Crystal; Symmetry; Case; Method; Remark; Result; experimental value
Ca2PdPt3Ge4; P-4m2; -; r²SCAN; -; "shear modulus of elasticity 26.7 GPa; modulus of elasticity in tension 74.5 GPa; Poisson's ratio ν 0.39; crystal density 9.40 g cm⁻³; B 114 GPa; universal anisotropy index A^U 1.4"; -
Pb3Cd2S3Te2; R3m; +3% uniaxial strain along [1-100]; HSE; -; calculated VBM–CBM gap 1.19 eV; -
cubic BaGe2Te5; Fd-3m; -; r²SCAN+rVV10; -; B0 24 GPa; -
orthorhombic La4RuSn3; Pmm2; -; r²SCAN; -; "n(Sn 5s) per atom summed over filled states 1.3; occupied Sn 5s band center relative to the Fermi level -7.28 eV; n(Sn 5p) per atom summed over filled states 2.8; occupied Sn 5p band center relative to the Fermi level -2.06 eV"; -
FePd4Au; Pmmm; -; r²SCAN; -; "44 component of the elastic stiffness tensor in Voigt notation 75.7 GPa; 55 component of the elastic stiffness tensor in Voigt notation 23.7 GPa; 66 component of the elastic stiffness tensor in Voigt notation 81.7 GPa"; -
rhombohedral ordered ScGa0.25Al0.75; R-3m; -; r²SCAN; -; resistivity–mean free path product along the worst axis 21.7 ×10⁻¹⁶ Ω m²; -
MgB4; Pnma; -; DD-r²SCANH; -; calculated VBM–CBM gap 0.76 eV; -
monoclinic CGe2Pb2Si3; C2; -; PET-MAD-S 1.6 (machine-learned potential); -; average volume per atom 21.9 Å3/atom; -
rutile-type MnF2; -; -; revPBE; -; formation enthalpy -2.31 eV per atom; formation enthalpy -795 kJ/mol (single crystal, 298 K)
monoclinic Ba2CuO2I; P2_1/m; -; r²SCAN with spin–orbit coupling; -; "energy separation of the spin-split valence bands 0.00 meV; VB spin-splitting coefficient α 0.00 eV Å; conduction-electron spin splitting 0.00 meV; linear spin-splitting coefficient of the conduction band 0.00 eV Å"; -
rhombohedral Sn3AsO4F3; R3; -; SevenNet-0 (machine-learned potential); -; average volume per atom 19.8 Å3/atom; -
monoclinic Pb2MnWO6; C2/m; -; HSE; -; highest spin moment of any atom 4.564 μB; -
trigonal La2Rh3PdIn2; P3m1; -; r²SCAN; -; "EFG tensor eigenvalue Vzz for Pd 2.25 ×10²¹ V/m²; EFG asymmetry parameter η at the Pd site 0.00; magnitude of CQ(Pd) 36.0 MHz; highest ν_NQR(Pd) 10.8 MHz"; -
Ti4Cu2O; Fd-3m; no spin; r²SCAN; -; B0 167 GPa; -
hexagonal WSe2; P6_3mc; -; r²SCAN+rVV10; -; "mean on-site force constant Φii of W 374 N/m; mean on-site force constant Φii of Se 205 N/m"; -
IrPd8; I4/mmm; -; r²SCAN; metallic, and in good metals electrons carry most of the heat; "bulk-to-shear modulus ratio 2.86; longitudinal elastic wave velocity (vl) 4.71 km/s; transverse acoustic velocity 2.30 km/s; average speed of sound 2.59 km/s; Debye temp. 313 K; theoretical minimum κL 0.86 W/mK"; -
tetragonal LaPd2BiAs; P4/nmm; -; r²SCAN; -; resistivity–mean free path product along the worst axis 53.0 ×10⁻¹⁶ Ω m²; -
AgGaTe2; P-4m2; Mg substituting for Ag, 1 in 8; r²SCAN; -; substitutional energy -1.03 eV; -
rhombohedral PbMn3Br8; R-3m; -; r²SCAN+U+rVV10 shifted to the HSE06 gap; -; "refractive index extrapolated to infinite wavelength 2.02; electronic dielectric constant 4.07; 589 nm refractive index 2.08; birefringence in the long-wavelength limit 0.075; birefringence at 589 nm 0.086; Abbe number 23"; -
Li4Al3Ge3O12I sodalite; -; -; r²SCAN; signs depend on the cell's orientation; r41 (electronic contribution) -0.44 pm/V; -
rhombohedral MgCdZnS3; R3m; -; GGA-PBEsol; -; average volume per atom 22.1 Å3/atom; -
F-43m BN(100) on Pbca PdS2(001); -; -; r²SCAN+rVV10; -; "interface separation energy 0.995 J/m²; shortest interfacial contact distance 1.84 angstrom; dipole potential step across the interface -0.304 eV"; -
monoclinic Hf2Te3; P2_1/m; -; r²SCAN+rVV10; -; "450 nm reflectance 37 %; 550 nm reflectance 34 %; 633 nm reflectance 34 %; 650 nm reflectance 34 %"; -
orthorhombic LaMgGaTe4; Ama2; -; DD-r²SCANH with spin-orbit coupling; -; calculated VBM–CBM gap 1.71 eV; -
orthorhombic Na2AgPbF8; Cmmm; -; r²SCAN; -; "ΔE_hull 32 meV per atom; cohesive energy of the solid 3.47 eV per atom; crystal density 4.75 g cm⁻³; formation energy per atom including spin-orbit coupling -2.209 eV per atom"; -
monoclinic NaAuPbSe2; P2/c; -; HSE; -; calculated VBM–CBM gap 1.44 eV; -
P6/mmm HfB2(10-11) on top of F-43m GaP(110); -; -; r²SCAN+rVV10; -; "shortest interfacial contact distance 1.95 angstrom; dipole potential step across the interface -0.210 eV"; -
orthorhombic Ag4Zn2Al; Cmmm; -; r²SCAN; -; resistivity–mean free path product along the worst axis 13.4 ×10⁻¹⁶ Ω m²; -
montroydite (HgO); Pnma; -2.4% uniaxial strain along [010]; r²SCAN+D4; -; "strong-absorption onset (α = 10 μm⁻¹) 2.816 eV; spectral reflectance at 589 nm 21.34 %; 589 nm refractive index 2.692; extinction coefficient κ (λ = 589 nm) 0.245; 193 nm refractive index 1.836; extinction coefficient κ (λ = 193 nm) 1.129"; unstrained HgO (Pnma): refractive index 2.5 (293 K)
WNi4/AlGaAs2(001) Schottky junction; -; -; r²SCAN; -; interface energy 0.92 J/m²; -
tetragonal Fr3Cu2Cl6; I4/mmm; -; r²SCAN+rVV10; -; "EFG tensor eigenvalue Vzz for Cu -10.8 ×10²¹ V/m²; EFG asymmetry parameter η at the Cu site 0.19; magnitude of CQ(Cu) 57.4 MHz; highest ν_NQR(Cu) 28.9 MHz"; -
hexagonal Zr4SnC2Se; P-6m2; -; vdW-DF; -; average volume per atom 18.1 Å3/atom; -